Calculated properties

| Formula | Space group | Theory | Entropy at 298.15 K [J/(mol K)] | lab value |
|---|---|---|---|---|
| YInSe2 | R-3m | PET-OMAD-S (machine-learned potential) | 179.48 | - |
| K4CdAs2 | R-3m | GGA-PBEsol | 326.27 | - |
| CuGaSe2 (copper gallium diselenide) | P42/m | GGA-PBEsol | 166.52 | - |
| cinnabar (mercury sulfide) (HgS) | - | GGA-PBEsol | 86.40 | standard entropy 82.4 J/(mol K) (cinnabar (red), 298.15 K) |